Calculated properties

crystal	symmetry	functional	magnetic moment per formula unit [μB]
LiHgI3	P1	r²SCAN+rVV10	0.00